ordered K0.5Rb1.5BrClF2 (Amm2); r2SCAN meta-GGA; mean distance from Br to its nearest neighbour 2.236 Å